| formula | symmetry | case | method | remark | result |
|---|---|---|---|---|---|
| orthorhombic YAsSe(010) | Pnma, no. 62 | thickness t = 3.9 Å | HSE | - | surface ionisation energy 5.56 eV |
| La6NiSb2 | P-62m | - | r2SCAN+rVV10 | - | total magnetic moment per atom 0.11 Bohr magnetons per atom |
| Cu2ZnSiTeSe3 | Cm | (010) surface | the study of adsorption in HSE06 (starting from r2SCAN's structures) | - | ΔE_O* (HSE06) 0.84 eV; ΔE_S* (HSE06) 0.17 eV; ΔΔE_ads(O − S) from HSE06 hybrid DFT 0.67 eV |
| monoclinic CaNb(PO4)2 | C2/m, no. 12 | - | r²SCAN | - | Neel temperature 5.7 K; T_MF 35 K; paramagnetic Curie–Weiss temperature -33 K; magnon bandwidth W 18 meV; maximum magnon velocity 14 km/s |
| trigonal HfTiGe | P31m, no. 157 | point defect Ta(Hf), 1 in every 9 substituted | r²SCAN | - | electronic DOS in a window of about ±0.4 eV centered on the Fermi energy 0.504 states/eV per atom |
| K3SbO4 | Imm2 | - | PBEsol+D3 | doubtful: it includes the strain energy of another functional's geometry | ΔH_f -1.55 eV per atom |
| orthorhombic NiPt3 | Pmmm, no. 47 | - | r²SCAN | - | reflectivity at 450 nm 67 %; reflectivity at 550 nm 73 %; reflectivity at 633 nm 73 %; reflectivity at 650 nm 73 % |
| orthorhombic CuRh2F11 | Iba2, no. 45 | - | r2SCAN+U+rVV10 | - | mean Bader charge on copper atoms 1.48 e; mean Bader charge on rhodium atoms 2.14 e; mean Bader charge on fluorine atoms -0.52 e |